Compound, Space group, Method, me* [m₀]
Rb2CuPdF6, I4/mmm, r2SCAN, 2.70